Computed values

1. schafarzikite-type MnSb2O4: PBE+U unit cell volume 483.8 Å³, number of formula units Z 4
2. BaPtSe6 (R-3): DFT (PBE) unit cell volume (hexagonal axes, 24 atoms) 631.2 Å³
3. BaSr2Ga (P4/mmm): DFT (PBEsol) unit cell volume (4 atoms) 162.5 Å³
4. Sc2Rh4Ag2B (I4/mmm): HSE06 hybrid DFT unit cell volume (18 atoms) 266.6 Å³
5. Ba2Ca2Mg (I4/mmm): r2SCAN meta-GGA unit cell volume (Z = 2) 472.5 Å³
6. LiIn4As3 (R-3m): r²SCAN+rVV10 unit cell volume (hexagonal axes, 24 atoms) 630.2 Å³, volume per atom 26.26 Å³
7. Ni4In2RhSbO12 (R3): r²SCAN+U unit cell volume (hexagonal axes, Z = 3) 652.8 Å³
8. V2CuSn (C2/m): r2SCAN meta-GGA unit cell volume (160 atoms) 2450 Å³